First-principles data

## SbGa3P4 (space group P3m1)
DFT-HSE06 results
calculated band gap: 0.0 eV